RbNaGe2O5 (space group P21/c) | r2SCAN | hole self-trapping energy: 1.20 eV | depth of the self-trapped hole's level: 2.61 eV
barium tetragermanate (space group P321, trigonal) | r2SCAN | hole self-trapping energy: 0.94 eV | depth of the self-trapped hole's level: 2.34 eV